First-principles data

Crystal, Space group, Theory, Result
PtLaGe2, Cmcm, PBEsol with spin–orbit coupling, plasma energy 4.0 eV; root mean square Fermi speed 0.59 ×10⁶ m/s; states of both spins at Fermi level 0.36 per eV per atom; electron phonon coupling lambda 0.51; transport electron phonon coupling 0.49; phonon energy below which half of the transport coupling lies 9.6 meV
Al2ZnLaSi, I4mm, r²SCAN, plasma energy 4.9 eV; root mean square Fermi speed 0.62 ×10⁶ m/s; coupling weighted logarithmic mean phonon energy 18 meV; coupling weighted root mean square phonon energy 24 meV; lambda times mean square phonon energy 300 meV²; phonon energy below which half of lambda lies 18 meV